Simulation summary

r²SCAN+rVV10 gives TlBa2InI6 (R3) a unit cell volume (hexagonal axes, Z = 3) of 1497 Å³.

PBE+U gives Rb2TlVF6 (P-1, no. 2) a unit cell volume of 196.2 Å³ and a number of formula units Z of 1.

r2SCAN gives MgLa2Zn3Al4 (P-4m2) a unit cell volume (10 atoms) of 208.0 Å³ and a volume per atom of 20.80 Å³.

PBE predicts that PbSi5C3Ge3 (P3m1, no. 156) has a unit cell volume of 208.7 Å³ and a number of formula units Z of 1.

PET-OMAD-S (machine-learned potential) gives GeBiSbSe4 (I-4m2, no. 119) a unit cell volume of 362.5 Å³ and a number of atoms in the cell of 14.

PBEsol gives BeZn4S4Se (R3m, no. 160) a unit cell volume (hexagonal axes) of 564.9 Å³ and a number of atoms in the cell of 30.

rev-vdW-DF2 predicts that PbSiGe2 (P-4m2, no. 115) has a unit cell volume of 107.9 Å³, a number of atoms in the cell of 4 and a volume per atom of 26.97 Å³.

PBE+D3(BJ) gives CuO4I (I-42m, no. 121) a unit cell volume (Z = 2) of 169.8 Å³.

PBEsol predicts that SrNi2P2 (I4/mmm, no. 139) has a unit cell volume of 159.3 Å³, a number of formula units Z of 2 and a volume per atom of 15.93 Å³.

r2SCAN gives Li2MgIr (P-43m, no. 215) a unit cell volume of 232.8 Å³ and a number of atoms in the cell of 16.

HSE06 gives InPO4 (I41/amd) a unit cell volume (24 atoms) of 264.5 Å³.

r²SCAN+U predicts that CaMgV2O4 (R-3m) has a unit cell volume (hexagonal axes) of 255.4 Å³ and a number of atoms in the cell of 24.

r²SCAN+rVV10 gives InAlTe3 (Cc) a unit cell volume of 679.0 Å³, a number of formula units Z of 4 and a volume per atom of 33.95 Å³.

r²SCAN+rVV10 gives Hg3IBr5 (Cmc21, no. 36) a unit cell volume (36 atoms) of 1184 Å³ and a volume per atom of 32.88 Å³.

GFN1-xTB (tight binding) gives Al3InP4 (P-43m, no. 215) a unit cell volume of 181.1 Å³, a number of atoms in the cell of 8 and a volume per atom of 22.64 Å³.

LDA gives Al3NPAs (P3m1, no. 156) a unit cell volume of 102.8 Å³, a number of atoms in the cell of 6 and a volume per atom of 17.14 Å³.